First-principles data

formula; symmetry; method; result
Ba₂Pd₁₂Sn₇; P3̄; DFT (r2SCAN); states at the Fermi level 0.51 per eV per atom
RaSrPdO2F2; I4mm; DFT (r2SCAN); "states at the Fermi level per eV per atom of its element (Ra 6d) 0.027; states at the Fermi level per eV per atom of its element (Sr 4d) 0.025; states at the Fermi level per eV per atom of its element (Pd 4d) 0.87; states at the Fermi level per eV per atom of its element (O 2p) 0.40; states at the Fermi level per eV per atom of its element (F 2p) 0.005"